Simulation summary

ScZrCoRu (P4mm, no. 99)
functional: DFT (r2SCAN)
d ln μ/d ln V of the magnetic moment μ: 1.94
K: 140 GPa